Computed values

1. YNbRu2 in Fm-3m: r²SCAN reflectance at 450 nm 49 %, reflectance at 550 nm 54 %, reflectance at 633 nm 55 %, reflectance at 650 nm 57 %
2. Gd3ScO in Pm-3m: r²SCAN reflectance at 450 nm 49 %, reflectance at 550 nm 54 %, reflectance at 633 nm 57 %, reflectance at 650 nm 57 %